Computed values

Cs₂RbPuO₅ [Immm] | r2SCAN+U | enthalpy of formation: -2.21 eV/atom
CsAgBi₂O₄ [C2/m] | r2SCAN+rVV10 | enthalpy of formation: -1.16 eV/atom